Calculated properties

Calculations on Pd<sub>8</sub>ZnSe<sub>2</sub> [Cm] with r²SCAN yield a ρλ along the worst axis of 28.0 ×10⁻¹⁶ Ω m². With r2SCAN+rVV10, we obtain for AgCd<sub>2</sub>GaTe<sub>4</sub> [I-42m] a magnitude of C<sub>Q</sub>(Ga) of 0.680 MHz, a highest zero-field quadrupole resonance frequency of the Ga nuclei of 0.340 MHz, a V<sub>zz</sub>(Te) of 22.0 ×10²¹ V/m² and a Te-site field-gradient asymmetry parameter of 0.50.